First-principles data

Formula, Space group, Functional, Calculated Eg [eV]
TlClO₃ (thallium chlorate), No. 160, hybrid DFT (HSE06), 5.66